Q: What does SevenNet-l3i5 (machine-learned potential) give for Mn2 S4 Ti1 (C2/m)?
A: The cell volume (14 atoms) is 217.9 Å³.

Q: What does r2SCAN give for B2 NiTi (Pm3̄m)?
A: The volume of the unit cell (2 atoms) is 26.68 Å³.